Computed values

When Ag5Zn6Al in Immm, No. 71 is calculated with r2SCAN meta-GGA, the ΔEf is -0.01 eV per atom.
We ran r2SCAN meta-GGA on Co6Al5Ge in Cmmm, No. 65 and found that its ΔEf is -0.46 eV per atom.
We ran r2SCAN meta-GGA on ZnInF3 in P63/mmc and found that its ΔEf is -2.23 eV per atom.
We ran r2SCAN+rVV10 on Cs2ZrI2Br4 in I4/mmm, No. 139 and found that its ΔEf is -1.77 eV per atom.
When Ag3PbF6 in Cmmm, No. 65 is calculated with r2SCAN meta-GGA, the ΔEf is -1.60 eV per atom.
We ran r2SCAN meta-GGA on Mg3ZnSn2 in Ibam, No. 72 and found that its ΔEf is -0.10 eV per atom.
We ran DFT (PBEsol) on YLuCr2O8 in Pmma (2 + 2 superlattice) and found that its ΔEf is -2.68 eV per atom.
When C6H10CdN4O8S2 in P2_1/c, No. 14 is calculated with r2SCAN+rVV10, the ΔEf is -0.60 eV per atom.
We ran HSE06 hybrid DFT on AgCuZnSiS4 in Pc, No. 7 and found that its ΔEf is -0.66 eV per atom.
When Y2Co4Ge3P in P4mm, No. 99 is calculated with r2SCAN meta-GGA, the ΔEf is -0.68 eV per atom.
We ran r2SCAN meta-GGA on EuRh2Ge2 in I4/mmm, No. 139 and found that its ΔEf is -0.90 eV per atom.
We ran PBE+D3 on spinel Yb2CdS4 and found that its ΔEf is -1.42 eV per atom.
When PbHg2S3 in Cc, No. 9 is calculated with r2SCAN meta-GGA (remark: doubtful: the cell's symmetry or starting geometry may have kept it from a lower structure), the ΔEf is -0.30 eV per atom.
When Zn3Be8GaTe12 in P1, No. 1 is calculated with r2SCANh, the ΔEf is -0.47 eV per atom.
We ran HSE06 hybrid DFT on CaAlTiN3 in Cmcm, No. 63 and found that its ΔEf is -1.18 eV per atom.
When Sr3Lu4O9 in R3 is calculated with optB88-vdW (remark: doubtful: it includes the strain energy of another functional's geometry), the ΔEf is -3.70 eV per atom.